Calculated properties

HSE06 gives Ag$_{4}$SrBa$_{3}$Se$_{6}$ (space group No. 8) an enthalpy of formation of -1.38 eV/atom.